Calculated properties

PET-OMat-S (machine-learned potential) predicts that D022 VAl3 (I4/mmm) has a unit cell volume of 117.7 Å³ and a number of atoms in the cell of 8. WC predicts that NiZnAs (F-43m, #216) has a unit cell volume of 176.7 Å³ and a number of formula units Z of 4. DFT (PBEsol) gives MnPdNi6 (P-6m2, #187) a unit cell volume (Z = 1) of 89.89 Å³. r2SCAN meta-GGA predicts that Co3Pd (P63/mmc, #194) has a unit cell volume (Z = 2) of 95.12 Å³ and a volume per atom of 11.89 Å³. r2SCAN+U gives Cs2TiVBr6 (P-3m1) a unit cell volume (10 atoms) of 333.1 Å³ and a volume per atom of 33.31 Å³. r2SCAN+rVV10 predicts that Rb2Li4VSbS8 (P-42m, #111) has a unit cell volume of 380.3 Å³, a number of formula units Z of 1 and a volume per atom of 23.77 Å³. MACE-MPA-0 (machine-learned potential) gives cubic CsK2Sb a unit cell volume of 638.2 Å³ and a number of atoms in the cell of 16. DFT (PBEsol) gives TiNb2C3 (Immm) a unit cell volume of 127.9 Å³ and a number of formula units Z of 2.